Simulation summary

Ba-Mg-Cd-Bi compound BaMgCdBi2 (P3m1) by r2SCAN+rVV10 → average net Bader charge per Ba atom 1.29 e, average net Bader charge per Mg atom 1.52 e, average net Bader charge per Cd atom 0.21 e, average net Bader charge per Bi atom -1.51 e
Ca-Au-Ga compound Ca2Au3Ga (Cm) by r²SCAN (remark: metallic, and in good metals electrons carry most of the heat) → Wiedemann–Franz estimate of κe at T = 300 K 23 W m-1 K-1, bulk-to-shear modulus ratio 3.56, longitudinal wave speed cL 3.25 km s⁻¹, speed of sound (transverse waves) 1.47 km s⁻¹, average sound velocity 1.66 km s⁻¹, TD 177 K, minimum lattice thermal conductivity 0.44 W m-1 K-1
Ca3Cu2Zn2P4 (calcium copper zinc phosphide) (P-3m1), (01-13) facet, outermost layer Zn, subsurface P, from the bulk band edges by HSE → conduction band minimum below the vacuum level 2.75 eV
C-type lutetium disilicate, zirconium on the lutetium site (Zr_Lu), at the defect's most favorable μ limit by r2SCAN with HSE06 band edges → formation energy (EF = Eg/2) -0.52 eV
Sb4Se4I3Cl (Cm) by MACE-MPA-0+D3(BJ) (machine-learned potential) → Hill-averaged shear modulus GH 10.07 GPa, Young's modulus (Voigt–Reuss–Hill average) 25.46 GPa, Γ-point frequency of the computational cell's topmost phonon branch 218.5 cm-1, ΔE_mix vs. R-3m SbSeCl and R-3m SbSeI 5.656 meV per atom, Poisson's ratio (Voigt–Reuss–Hill average) 0.264
EuAgSeF, (101) thin film, around 11 angstroms thick, outermost selenium swapped out for tellurium by HSE → highest spin moment of any atom 6.866 μB
Pb3Po2At2 (C2/m) by r2SCAN+rVV10 → mean atoms-in-molecules (AIM) basin volume for Pb 29.2 Å³, mean atoms-in-molecules (AIM) basin volume for Po 45.7 Å³, mean atoms-in-molecules (AIM) basin volume for At 51.4 Å³
Ta4CO (C2/m) by HSE → density of electronic states g(E) within roughly 0.2 eV on either side of the Fermi level 0.344 states/eV per atom
Ti-Mn-Fe compound Ti2Mn3Fe (R-3m) by r²SCAN → reflectance (λ = 450 nm) 55 %, reflectance (λ = 550 nm) 62 %, reflectance (λ = 633 nm) 63 %, reflectance (λ = 650 nm) 63 %
hexagonal close-packed iridium by r²SCAN → real permittivity ε′ at 633 nm -7.1, imaginary permittivity ε″ at 633 nm 29
Rh2Ge3Te3 (R-3) by r²SCAN → volume per atom 22.7 Å^3/atom
orthorhombic perovskite sodium magnesium hydride, wavelength: 193, thickness: 2000, diameter: 80, bias: 5, gap: HSE06, bands: semilocal by a photodiode's simulation (drift-diffusion, with HSE06's gap and AMSET on r2SCAN's bands) → photodiode f_3dB 5.47 GHz, quantum efficiency at a wavelength of 193 nm 100 %, bandwidth-efficiency product (BEP) 5.47 GHz, J_sat 441.2 A/cm²
Sc5Zn4In (P4/mmm) by r²SCAN → Vzz(In) -7.79 ×10²¹ V/m², In-site field-gradient asymmetry parameter 0.00, magnitude of the In quadrupole coupling constant 145 MHz, highest-frequency In NQR line 24.2 MHz
BiScIrO6 (P-31c) by r²SCAN → mean phonon frequency ⟨ω⟩ for Bi atoms 83 cm-1, mean phonon frequency ⟨ω⟩ for Sc atoms 259 cm-1, mean phonon frequency ⟨ω⟩ for Ir atoms 192 cm-1, mean phonon frequency ⟨ω⟩ for O atoms 411 cm-1
CsLiHgS2 (cesium lithium mercury sulfide) (I-4m2) by LDA → volume per atom 23.6 Å^3/atom
Co-Ni-Rh compound CoNi6Rh (P4/mmm) by r²SCAN → d ln M/d ln V 0.66, bulk modulus 219 GPa